First-principles data

| compound | symmetry | case | method | remark | result |
|---|---|---|---|---|---|
| InVO$_{4}$ | Cmcm, No. 63 | T/K = 600 | r2SCAN | - | median free path (heat carriers) 33 nm; median speed (heat carriers) 2.8 km/s; median lifetime (heat carriers) 11 ps |
| alpha-quartz SiO$_{2}$ | P3$_{2}$21, No. 154 | Zr$_{Si}$-As$_{Si}$ associate | PBE0 | the host may rearrange around As_Si–Zr_Si(-1) | binding energy (positive if they attract) (As_Si(-1) + Zr_Si(0) → As_Si–Zr_Si(-1)) 1.00 eV |
| Zn(BF$_{4}$)$_{2}$ (100) surface | C2/c, No. 15 | top layer F, then F and BF | r2SCAN+rVV10 | - | tensile surface stress averaged over directions 0.1 N/m |
| Ba$_{2}$In$_{15}$Bi$_{2}$ | R$\bar{3}$m, No. 166 | - | r2SCAN | - | interband ε2 (3 eV) 9.1; interband ε2 (5 eV) 2.2 |
| NiSi/Si(001) Schottky junction, with W segregation | - | - | r2SCAN | - | interface energy 1.41 J/m² |
| K$_{4}$ReO$_{4}$ | C2/m, No. 12 | - | r2SCAN | - | mean spins with what they induce (Re) 1 μB |
| PbFe$_{2}$I$_{8}$ | C2/m, No. 12 | - | r2SCAN+U+rVV10 | - | nearest neighbours (Fe–I) 2.51 Å; nearest neighbours (Pb–I) 3.21 Å |
| KAlAs$_{2}$O$_{7}$ (1$\bar{1}$0) surface | P$\bar{1}$, No. 2 | top layer 2 O, then 2 O and Al | r2SCAN | - | surface energy 0.7 J/m2 |
| TlSn$_{2}$Br$_{6}$ | C2/m, No. 12 | - | r2SCAN+rVV10 | - | mean Bader basin volume (Tl) 32.0 Å³; mean Bader basin volume (Sn) 23.8 Å³; mean Bader basin volume (Br) 38.7 Å³ |
| Sr$_{2}$Y$_{3}$N$_{4}$ | R$\bar{3}$m, No. 166 | - | PBEsol | - | shear modulus 26 GPa; Young's modulus 69 GPa |
| Rb$_{2}$LiVCl$_{6}$ (010) surface | C2/m, No. 12 | top layer 2 Cl, then Rb$_{2}$LiVCl$_{2}$ | r2SCAN+U | - | computed gap at face 1.22 eV |
| BeSnAsP | I2$_{1}$2$_{1}$2$_{1}$, No. 24 | - | r2SCAN with spin–orbit coupling | The undoped crystal's own electrons and holes change the coefficient by 10 μV/K or more up to 10¹⁸ per cm³ at 900 K, and the second set's often at heavier doping and lower temperature too. Those values hang on the gap, and on giving electrons and holes the same relaxation time. r2SCAN usually makes a gap too narrow. HSE06 gives these bands a gap of 1.33 eV | undoped Seebeck coefficient (a, 600 K) -112 μV/K; undoped Seebeck coefficient (a, 900 K) -82 μV/K; undoped Seebeck coefficient (b, 600 K) -204 μV/K; undoped Seebeck coefficient (b, 900 K) -123 μV/K; undoped Seebeck coefficient (c, 600 K) 640 μV/K; undoped Seebeck coefficient (c, 900 K) 452 μV/K |